DFT results

LiMgHfH5 (R3m, #160)
functional: r2SCAN
volume of the unit cell (hexagonal axes, 24 atoms): 222.2 Å³
volume per atom: 9.260 Å³

Mg4Co8Al3Si (Pm-3m, #221)
functional: r2SCAN
unit cell volume (Z = 1): 190.0 Å³

Sn7Ge3Pb2 (P3m1, #156)
functional: LDA
volume of the conventional unit cell (12 atoms): 387.5 Å³

BaGdZn (Pnma, #62)
functional: PBE+U
conventional cell volume (12 atoms): 401.2 Å³
volume per atom: 33.43 Å³

OsSi7O16 (P1, #1)
functional: r2SCAN
conventional cell volume: 361.9 Å³
number of formula units Z: 1
volume per atom: 15.08 Å³

Si4Ge3C (P-43m, #215)
functional: rSCAN
volume of the unit cell: 144.7 Å³
number of atoms in the cell: 8

Ca4Te3O (Pm-3m, #221)
functional: PBEsol
cell volume V: 223.4 Å³
number of formula units Z: 1

hcp Rh (P63/mmc, #194)
functional: MEAM (force field)
unit cell volume: 27.46 Å³
number of atoms in the cell: 2

CuVO3 (Cmcm, #63)
functional: PET-OMat-S (machine-learned potential)
volume of the conventional unit cell: 287.0 Å³
number of formula units Z: 4
volume per atom: 14.35 Å³

CsYGeS4 (P21)
functional: r2SCAN
cell volume: 392.1 Å³
number of formula units Z: 2

K2Mg2AsBi (P4mm, #99)
functional: r2SCAN+SOC
volume of the conventional unit cell (Z = 1): 180.6 Å³
volume per atom: 30.11 Å³

AuVO4 (C2/c, #15)
functional: r2SCAN+U
unit cell volume: 369.4 Å³
number of atoms in the cell: 24

GaAl2As2Bi (I-4m2, #119)
functional: PET-MAD-S 1.6 (machine-learned potential)
volume of the unit cell: 309.0 Å³
number of atoms in the cell: 12

Mg4As3P5 (P1, #1)
functional: HSE06
unit cell volume: 292.9 Å³
number of atoms in the cell: 12
volume per atom: 24.41 Å³

η-W6Co6C
functional: r2SCAN
volume of the unit cell: 1291 Å³
number of formula units Z: 8

Au2PTe3I2 (Pm, #6)
functional: PBEsol
cell volume (8 atoms): 225.6 Å³
volume per atom: 28.20 Å³